First-principles data

Within the study of adsorption in HSE06+D4 (starting from r2SCAN's structures), a (011̄2)-oriented surface of delafossite ScCuO₂ [No. 166] is found to have an adsorption energy of H by HSE06+D4 of 1.11 eV.

A (110)-oriented surface of PdBaS₂ [No. 63] (17.0 Å film) was studied in HSEsol, where its surface ionization energy equals 4.25 eV.

AmCe₂N₃ [No. 71] was studied in DFT-r2SCAN, where its resistivity times mean free path along worst axis equals 157 ×10⁻¹⁶ Ω m².

Within DFT-r2SCAN, Ce2ScB6C3 [P6/mmm] is found to have a states at the Fermi level per eV per atom of its element (Ce 5d) of 0.20, a states at the Fermi level per eV per atom of its element (Ce 4f) of 1.39, a states at the Fermi level per eV per atom of its element (Sc 3d) of 0.50, a states at the Fermi level per eV per atom of its element (B 2p) of 0.11 and a states at the Fermi level per eV per atom of its element (C 2p) of 0.17.

Within r2SCAN+rVV10, UAcCa₂S₆ [No. 146] is found to have a mean electron mass of 13.00 m_e.

Within DFT-r2SCAN, NiMnP₆ [No. 12] is found to have a nearest neighbours (Mn–P) of 2.23 Å, a nearest neighbours (P–P) of 2.24 Å and a nearest neighbours (Ni–P) of 2.26 Å.

Within HSE06+D3, olivine ZnTm₂S₄ (remark: 4f levels left out) is found to have a theoretical band gap of 3.29 eV. In experiments on ZnTm2S4 (Pnma), the band gap is 3.6 eV (olivine type).

Y3ScAl4O12 [Pm] was studied in r2SCAN+D3(BJ), where its volume equals 9.9 Å³/atom.

Interstitial nickel (Niᵢ) in orthorhombic YF₃ was studied in r2SCAN, against HSE06's band edges, where its defect's donor level, below the conduction-band bottom equals 3.26 eV, its defect's acceptor level, above the valence-band top equals 8.31 eV and its defect's deepest level, from the nearer band edge equals 4.71 eV.

Within DFT-r2SCAN, Al₂Sr₃ [No. 65] is found to have an interband ε2 (3 eV) of 4.3 and an interband ε2 (5 eV) of 3.6.

Within DFT-r2SCAN, Pt₃La₃Si₇ [No. 38] is found to have an electrons per atom (filled shells, La 5d) of 2.3, a band centre from the Fermi level (filled shells, La 5d) of -2.99 eV, an electrons per atom (filled shells, La 4f) of 0.2, a band centre from the Fermi level (filled shells, La 4f) of -1.99 eV, an electrons per atom (filled shells, Pt 5d) of 8.9 and a band centre from the Fermi level (filled shells, Pt 5d) of -4.65 eV.

Within DFT-r2SCAN, Sr₂SeO₅ [No. 107] is found to have a powder d of 0.59 pm/V, a largest d with pump and harmonic polarised alike of 0.63 pm/V and a Miller ratio of 0.062 pm/V.

In₃As₂N [No. 36] was studied in DFT-PBEsol, where its highest zone-centre vibration of the computed cell equals 491.7 cm⁻¹ and its energy of mixing from InN and InAs in the P63mc structure equals 56.20 meV/atom.

Within r2SCAN+rVV10, PtBa₂Sb₃ [No. 69] is found to have a states at the Fermi level per eV per atom of its element (Ba 5d) of 0.31, a states at the Fermi level per eV per atom of its element (Pt 5d) of 0.36, a states at the Fermi level per eV per atom of its element (Sb 5s) of 0.034 and a states at the Fermi level per eV per atom of its element (Sb 5p) of 0.49.

Within DFT-r2SCAN, Sr3Ag4Au4 [Immm] is found to have a reflectance (450 nm) of 48 %, a reflectance (550 nm) of 55 %, a reflectance (633 nm) of 58 % and a reflectance (650 nm) of 59 %.

Within HISS, ZrCuGa2 [P4/mmm] (at 1.5 GPa) (remark: without LO-TO splitting) is found to have a top optical phonon of 262 cm-1.

tausonite (TiSrO₃) was studied in a search for hops corrected in HSE06 (with a learned potential, which alone relaxed some or all structures), where its migration barrier for interstitial Cu along the easiest path, by HSE06 equals 1.242 eV.

Within DFT-r2SCAN, the crystalline NbTc–a-Al₂O₃ interface, with 4.5 interfacial O atoms per nm² (remark: a learned potential made the glass) is found to have a work function of the parted electrode of 4.888 eV and a unrelaxed work of separation of 2.883 J/m².

Within r2SCAN+rVV10, Sn₂Na₂KCl₇ [No. 44] is found to have a field gradient Vzz (K) of 0.69 ×10²¹ V/m², a field gradient's asymmetry (K) of 0.11, a quadrupole coupling size (K) of 1.00 MHz, a highest NQR line (K) of 0.502 MHz, a field gradient Vzz (Na) of 0.27 ×10²¹ V/m² and a field gradient's asymmetry (Na) of 0.47.

Within DFT-r2SCAN, α-SrGeP₂O₈ (at 600 K) is found to have a lattice thermal conductivity (a) of 1.5 W/(m K), a lattice thermal conductivity (b) of 2.6 W/(m K) and a lattice thermal conductivity (c) of 1.7 W/(m K).

NbP [No. 187] was studied in DFT-r2SCAN, where its plasma energy (a) equals 1.9 eV and its plasma energy (c) equals 2.6 eV.

Zr2Cu2In [P42/mnm] was studied in DFT-r2SCAN, where its site moments (Cu) equals 0.06 μB.

GaCsSi₇Te₁₂ [No. 1] (temperature: 300) was studied in Boltzmann equation in PET-MAD, on a structure that the potential relaxed and DFT didn't, where its share of the lattice thermal conductivity that is tunnelling between modes at 300 K by the Boltzmann equation in a learned potential equals 39.45 %, its share of the heat-carrying phonons' scattering that is by four-phonon collisions at 300 K by the Boltzmann equation in a learned potential equals 16.6 %, its free path beyond which half of the heat is carried at 300 K by the Boltzmann equation in a learned potential equals 4.1 nm, its lattice thermal conductivity along a at 300 K by the Boltzmann equation in a learned potential equals 0.21 W/(m K), its lattice thermal conductivity along b at 300 K by the Boltzmann equation in a learned potential equals 0.21 W/(m K) and its lattice thermal conductivity along c at 300 K by the Boltzmann equation in a learned potential equals 0.20 W/(m K).

PaRbCl₆ [No. 166] was studied in r2SCAN+rVV10, where its electron density of states mass equals 32 m_e, its effective density of conduction states at 300 K equals 4.5e+21 per cm³, its distance to the next conduction band equals 0.24 eV, its hole mass equals 1.7 m_e, its hole density of states mass equals 1.7 m_e and its effective density of valence states at 300 K equals 5.7e+19 per cm³.

Al₄BaS₇ [No. 31] (at 600 K) was studied in DFT-r2SCAN, where its cubic forces at classical thermal displacements percent of harmonic equals 24, its four phonon percent of heat carrying phonons scattering equals 23 and its tunnelling percent of conductivity equals 45.

CuZnGa [Pnma] was studied in DFT-r2SCAN, where its electrons per atom (filled shells, Cu 3d) equals 9.7, its band centre from the Fermi level (filled shells, Cu 3d) equals -3.76 eV, its electrons per atom (filled shells, Zn 3d) equals 10, its band centre from the Fermi level (filled shells, Zn 3d) equals -7.65 eV, its electrons per atom (filled shells, Ga 4s) equals 1.5 and its band centre from the Fermi level (filled shells, Ga 4s) equals -6.53 eV.

Within DFT-r2SCAN, Sn₃Rh₄MnSr₂ [No. 115] is found to have an energy of formation of -0.63 eV/atom.

Ti₂Te₃ [No. 167] was studied in r2SCAN+rVV10, where its resistivity times mean free path along worst axis equals 134 ×10⁻¹⁶ Ω m² and its spin polarisation of current equals 86 %.

A (0001)-oriented surface of Re₂N [No. 194] (terminated by a half-occupied layer of N, with Re beneath) was studied in DFT-r2SCAN, where its outer atoms move out from slab middle (N) equals -0.32 Å.

MnCeRbO₄ [No. 74] was studied in r2SCAN+U, where its Curie temperature equals 31 K, its mean field temperature equals 100 K, its Curie Weiss temperature equals 100 K, its magnon bandwidth equals 27 meV, its spin wave stiffness equals 14 meV Å² and its exchange stiffness equals 0.20 pJ/m.

InAuTi₂ [No. 123] was studied in DFT-r2SCAN, where its volume equals 18.1 Å³/atom.

Within DFT-r2SCAN, Tl₂Sb₂O₉P₂ [No. 14] is found to have a theoretical band gap of 3.43 eV.